First-principles data

Formula  Symmetry  System  Method  Remark  Result
Co4Ga  I4/m  -  r2SCAN  -  DOS(EF) 0.68 per eV per atom
HfNO2Y  I2_12_12_1  -  HSE06  -  computed bandgap energy 3.65 eV
Fe4LiP4U  Cmmm  -  PBEsol  -  V/N 12.7 Å³ per atom
SrMg2Ag9  R-3m  -  r2SCAN  -  intraband plasma frequency 5.48 eV; square root of the mean-square Fermi velocity 8.77 ×10⁵ m/s; product of resistivity and mean free path 15.1 ×10⁻¹⁶ Ω m²; lowest plasma frequency ωp 4.90 eV; plasma frequency along the direction where it is highest 6.48 eV; resistivity scaling figure of merit ρλ for the best axis 11.4 ×10⁻¹⁶ Ω m²
tricopper silicide(1 0 0) surface  Pmmn  terminated by Cu3Si over Cu3Si  r2SCAN  -  surface energy σ 1.26 J/m^2
C2MgN2Ti3  R-3m  -  r2SCAN  -  mass density 4.58 g/cm³; signed distance to the hull of all other phases (positive above) 33 meV per atom; crystal binding energy relative to isolated atoms 6.32 eV atom⁻¹; electronic DOS g(EF) 0.12 per eV per atom
CuGe4Ni3Y2  P-4m2  -  r2SCAN  -  avg. Bader charge (Y) 1.74 e; avg. Bader charge (Ni) -0.55 e; avg. Bader charge (Cu) -0.23 e; avg. Bader charge (Ge) -0.40 e
FeMgPdRh  F-43m  -  r2SCAN  -  wavelength at the reflectance minimum 490 nm; R at the reflectance dip 52 %
AgIn3Se5  P1  -  r2SCAN  signs depend on the cell's orientation  second-order non-linear optical coefficient d11 7.41 pm/V; second-order non-linear optical coefficient d16 -7.16 pm/V; second-order non-linear optical coefficient d22 5.50 pm/V; second-order non-linear optical coefficient d23 5.42 pm/V
F8Fe3Fr2  C2/m  -  r2SCAN+U  -  effective mass of electrons 0.46 m_e
B2InO6Y  R-3  at 300 K  r2SCAN  -  lattice thermal conductivity 10 W/mK; lattice thermal conductivity κl in the absence of isotopic disorder 11 W/mK; lattice thermal conductivity of a polycrystal with 100 nm grains 6.7 W/mK; thermal diffusivity of the lattice 4.4 mm²/s; constant-volume heat capacity 2.39 MJ/(m³ K); heat-capacity-weighted anharmonic phonon linewidth as a percentage of frequency 1.5
Al3NiPd2  P4/mmm  -  r2SCAN  -  cell parameter a 2.971 Å; lattice parameter c 9.110 Å; mass density 7.280 g/cm³; average distance from each atom to its closest neighbor 2.571 Å
W2Co3Si  P63/mmc  -  r2SCAN  -  mean Co spin magnetic moment including the spin polarization it induces 0.26 μB
Ba2PdS6U  C2/m  -  r2SCAN+rVV10 shifted to the HSE06 gap  -  refractive index at 6° from [001] at a wavelength of 589 nm 3.07; index of refraction along b at a wavelength of 589 nm 3.80; refractive index nearly perpendicular to (100) at a wavelength of 589 nm 3.89
Na7NbP4  Pmn2_1  -  r2SCAN  -  mean Bader atomic volume of sodium 10.3 Å^3; mean Bader atomic volume of niobium 16.5 Å^3; mean Bader atomic volume of phosphorus 44.4 Å^3
Si0.143B0.506N0.351:H glass (23 at.% H, ρ = 2.801 g/cm³)  -  -  r2SCAN+rVV10  a learned potential made the glass; the glass is under strong stress  harmonic specific heat at 500 K 1.38 J/g·K; harmonic specific heat at 600 K 1.54 J/g·K
Au2La2Zn3  C2/m  -  r2SCAN  -  C46 -10.7 GPa
Bi2O3  P-421c  Cl on O's site, site 8e at 0.18 0.21 0.55  HSE06  -  trap level Et − Ev (0/1+) 2.68 eV; trap depth Ec − Et (0/1+) 0.00 eV
In-Sn-Mg-O glass (cation ratio In:Sn:Mg = 35:35:30)  -  -  r2SCAN with HSE06's shift  a learned potential made the glass  n(633 nm) 1.996
BiGe2O8Zr  I-4m2  -  r2SCAN  -  magnitude of e²qQ/h at the Zr site 11.5 MHz; frequency of the uppermost Zr NQR line 3.44 MHz
CsCr(CO3)2  R-3  at 600 K  r2SCAN+U  -  lattice thermal conductivity 1.7 W/mK; lattice thermal conductivity κl in the absence of isotopic disorder 1.7 W/mK; lattice thermal conductivity of a polycrystal with 100 nm grains 1.5 W/mK; thermal diffusivity of the lattice 0.69 mm²/s; constant-volume heat capacity 2.48 MJ/(m³ K); heat-capacity-weighted anharmonic phonon linewidth as a percentage of frequency 4.7
ZrTe2O6  P-3m1  -  r2SCAN+rVV10  -  computed bandgap energy 3.90 eV
defect chalcopyrite mercury gallium selenide  -  -  r2SCAN+rVV10  -  V/N 25.5 Å³ per atom
TiN(001) on MoN-terminated MoN(11−20)  -  -  r2SCAN+rVV10  -  work of interfacial separation per unit area 3.21 J/m^2; interfacial separation 2.00 Å